crystal  space group  functional  energy above hull [meV/atom]  cohesive energy [eV/atom]  states at Fermi level [per eV per atom]  unenhanced Sommerfeld coefficient [mJ/(mol K²)]  density [g/cm³]
Ga4 V2 Zr1  I4/mmm, #139  r²SCAN  0.0  4.27  0.17  2.87  7.21